Computed values

r²SCAN run on Y2FeCo2 in Immm finished: volume of the unit cell (Z = 2) = 180.8 Å³, volume per atom = 18.08 Å³
LDA run on 3C-elemental silver finished: conventional cell volume = 64.14 Å³, number of atoms in the cell = 4
GGA-PBEsol run on In2Ni in #140 finished: unit cell volume (12 atoms) = 216.8 Å³
PET-OMAD-S (machine-learned potential) run on S2SbSnY4 in #10 finished: unit-cell volume = 194.9 Å³, number of atoms in the cell = 8